cubic RbK3Cl4 [Pm-3m]
functional: HSE06
unit cell volume: 266.5 Å³
number of formula units Z: 1

rock-salt RbCl [Fm-3m]
functional: vdW-DF-cx
unit cell volume: 286.1 Å³
number of atoms in the cell: 8

tetragonal YCuOSe [P4mm]
functional: r²SCAN+rVV10
unit cell volume (Z = 6): 392.6 Å³
volume per atom: 16.36 Å³

tetragonal neodymium oxychloride [P4/nmm]
functional: LDA
unit cell volume: 104.9 Å³
number of atoms in the cell: 6